DFT results

Ca2Sn3O8 [C2/m], electrons by HSE06 + SOC => Seebeck coefficient at 300 K (doping 1e+18 per cm³) -367 μV/K, Seebeck coefficient at 300 K (doping 1e+19 per cm³) -180 μV/K, Seebeck coefficient at 300 K (doping 1e+20 per cm³) -53 μV/K
h-BN-type magnesium oxide, n-type carriers by HSE06 + SOC => Seebeck coefficient at 300 K (doping 1e+18 per cm³) -368 μV/K, Seebeck coefficient at 300 K (doping 1e+19 per cm³) -181 μV/K, Seebeck coefficient at 300 K (doping 1e+20 per cm³) -53 μV/K
Hf3N4 (hafnium(IV) nitride) [#12], n-type carriers by r2SCAN + SOC => Seebeck coefficient at 300 K (doping 1e+18 per cm³) -509 μV/K, Seebeck coefficient at 300 K (doping 1e+19 per cm³) -312 μV/K, Seebeck coefficient at 300 K (doping 1e+20 per cm³) -130 μV/K, Seebeck coefficient at 300 K (doping 1e+21 per cm³) -27 μV/K
1T-platinum disulfide [#164], hole carriers by r2SCAN + SOC (remark: The undoped crystal's own electrons and holes change the coefficient by 10 μV/K or more up to 10¹⁸ per cm³ at 600 K and up to 10¹⁹ at 900 K, and the second set's often at heavier doping and lower temperature too. Those values, of which some even have their sign reversed, hang on the gap, and on giving electrons and holes the same relaxation time. r2SCAN usually makes a gap too narrow. HSE06 gives these bands a gap of 1.29 eV) => Seebeck coefficient at 300 K (doping 1e+18 per cm³) 641 μV/K, Seebeck coefficient at 300 K (doping 1e+19 per cm³) 443 μV/K, Seebeck coefficient at 300 K (doping 1e+20 per cm³) 247 μV/K, Seebeck coefficient at 300 K (doping 1e+21 per cm³) 73 μV/K
half-Heusler TiPtGe, n-type carriers by r2SCAN + SOC (remark: The undoped crystal's own electrons and holes change the coefficient by 10 μV/K or more up to 10¹⁹ per cm³ at 900 K, and the second set's often at heavier doping and lower temperature too. Those values hang on the gap, and on giving electrons and holes the same relaxation time) => Seebeck coefficient at 300 K (doping 1e+18 per cm³) -538 μV/K, Seebeck coefficient at 300 K (doping 1e+19 per cm³) -342 μV/K, Seebeck coefficient at 300 K (doping 1e+20 per cm³) -161 μV/K, Seebeck coefficient at 300 K (doping 1e+21 per cm³) -62 μV/K
PtP2O6 [#53], n-type carriers by r2SCAN + SOC => Seebeck coefficient at 300 K (doping 1e+18 per cm³) -719 μV/K, Seebeck coefficient at 300 K (doping 1e+19 per cm³) -521 μV/K, Seebeck coefficient at 300 K (doping 1e+20 per cm³) -324 μV/K, Seebeck coefficient at 300 K (doping 1e+21 per cm³) -134 μV/K
delafossite copper gallium oxide [#166], n-type carriers by HSE06 + SOC => Seebeck coefficient at 300 K (doping 1e+18 per cm³) -398 μV/K, Seebeck coefficient at 300 K (doping 1e+19 per cm³) -208 μV/K, Seebeck coefficient at 300 K (doping 1e+20 per cm³) -65 μV/K
Bi2MgO6 (magnesium bismuthate) [#136], hole carriers by HSE06 + SOC => Seebeck coefficient at 300 K (doping 1e+18 per cm³) 554 μV/K, Seebeck coefficient at 300 K (doping 1e+19 per cm³) 357 μV/K, Seebeck coefficient at 300 K (doping 1e+20 per cm³) 173 μV/K
Ag3VSeS3 [R3m], electrons by r2SCAN + SOC (remark: The undoped crystal's own electrons and holes change the coefficient by 10 μV/K or more up to 10¹⁸ per cm³ at 600 K and up to 10²⁰ at 900 K, and the second set's often at heavier doping and lower temperature too. Those values, of which some even have their sign reversed, hang on the gap, and on giving electrons and holes the same relaxation time. r2SCAN usually makes a gap too narrow. HSE06 gives these bands a gap of 1.67 eV; The electrons are so heavy that they may hop rather than move in bands, which the calculation assumes) => Seebeck coefficient at 300 K (doping 1e+18 per cm³) -830 μV/K, Seebeck coefficient at 300 K (doping 1e+19 per cm³) -632 μV/K, Seebeck coefficient at 300 K (doping 1e+20 per cm³) -434 μV/K, Seebeck coefficient at 300 K (doping 1e+21 per cm³) -237 μV/K
CaCuAs [#194], hole carriers by r2SCAN + SOC (remark: The undoped crystal's own electrons and holes change the coefficient by 10 μV/K or more up to 10¹⁹ per cm³ at 300 K, up to 10¹⁹ at 600 K and up to 10²⁰ at 900 K, and the second set's often at heavier doping and lower temperature too. Those values hang on the gap, and on giving electrons and holes the same relaxation time. r2SCAN usually makes a gap too narrow. HSE06 gives these bands a gap of 0.48 eV) => Seebeck coefficient at 300 K (doping 1e+18 per cm³) 97 μV/K, Seebeck coefficient at 300 K (doping 1e+19 per cm³) 142 μV/K, Seebeck coefficient at 300 K (doping 1e+20 per cm³) 57 μV/K
Mg2B24C [#118], n-type carriers by r2SCAN + SOC => Seebeck coefficient at 300 K (doping 1e+18 per cm³) -451 μV/K, Seebeck coefficient at 300 K (doping 1e+19 per cm³) -258 μV/K, Seebeck coefficient at 300 K (doping 1e+20 per cm³) -100 μV/K, Seebeck coefficient at 300 K (doping 1e+21 per cm³) -38 μV/K
Nb2Rh2GaSb [#122], n-type carriers by HSE06 + SOC => Seebeck coefficient at 300 K (doping 1e+18 per cm³) -430 μV/K, Seebeck coefficient at 300 K (doping 1e+19 per cm³) -243 μV/K, Seebeck coefficient at 300 K (doping 1e+20 per cm³) -94 μV/K, Seebeck coefficient at 300 K (doping 1e+21 per cm³) -20 μV/K
Ba3Te4O11 [#2], n-type carriers by HSE06 + SOC => Seebeck coefficient at 300 K (doping 1e+18 per cm³) -615 μV/K, Seebeck coefficient at 300 K (doping 1e+19 per cm³) -417 μV/K, Seebeck coefficient at 300 K (doping 1e+20 per cm³) -221 μV/K, Seebeck coefficient at 300 K (doping 1e+21 per cm³) -38 μV/K
thorianite (thorium dioxide), hole carriers by HSE06 + SOC => Seebeck coefficient at 300 K (doping 1e+18 per cm³) 752 μV/K, Seebeck coefficient at 300 K (doping 1e+19 per cm³) 554 μV/K, Seebeck coefficient at 300 K (doping 1e+20 per cm³) 357 μV/K, Seebeck coefficient at 300 K (doping 1e+21 per cm³) 174 μV/K
Ca4SbPO [#107], hole carriers by HSE06 + SOC => Seebeck coefficient at 300 K (doping 1e+18 per cm³) 409 μV/K, Seebeck coefficient at 300 K (doping 1e+19 per cm³) 222 μV/K, Seebeck coefficient at 300 K (doping 1e+20 per cm³) 95 μV/K, Seebeck coefficient at 300 K (doping 1e+21 per cm³) 41 μV/K
Sr6Mg7H26 [#12], hole carriers by HSE06 + SOC => Seebeck coefficient at 300 K (doping 1e+18 per cm³) 632 μV/K, Seebeck coefficient at 300 K (doping 1e+19 per cm³) 434 μV/K, Seebeck coefficient at 300 K (doping 1e+20 per cm³) 237 μV/K, Seebeck coefficient at 300 K (doping 1e+21 per cm³) 47 μV/K